Reported measurements

- BaRu4As12 (filled skutterudite, Im-3, Z = 2): unit cell volume (experimental) 626.2 Å³